DFT results

Crystal; Space group; Case; Theory; Remark; Result
Y(CN2)F; P21/m; F vacancy; r2SCAN with HSE06 band edges; -; emission FWHM at 300 K for hole capture in charge state 0 0.66 eV
elpasolite Cs2NaErCl6; -; Ba at the Cs position (BaCs); r2SCAN+rVV10 with HSE06 band edges; further charges may be stable; emission FWHM at 300 K for hole capture in charge state 0 0.59 eV
Bi2(SeO3)2(SeO4); C2/c; N at the O position (NO), 8f site at (0.21, 0.4, 0.02); r2SCAN with HSE06 band edges; -; emission bandwidth at 300 K for electron capture by a center of charge 0 0.66 eV
TiSnO4; I4_1md; Ti self-interstitial (Ti_i); r2SCAN with HSE06 band edges; further charges may be stable; emission FWHM at 300 K for hole capture in charge state +3 0.66 eV